Simulation summary

According to r2SCAN meta-GGA, rock salt silver monobromide (-0.5% (111) biaxial strain) has a softest optical mode frequency at q = 0 (negative if unstable) of 82.61 cm-1.

At the r2SCAN meta-GGA level, SrIn2As2 (space group P63/mmc) shows a heat of formation of -0.8 eV atom⁻¹.

According to r2SCAN+rVV10, from the optical spectrum, Hg3CdSe (space group P4/nmm) has an intraband plasma energy ħω_p of 4.09 eV.

At the r2SCAN meta-GGA level, V2PO4F (space group Cc) shows a calculated VBM–CBM gap of 0.8 eV.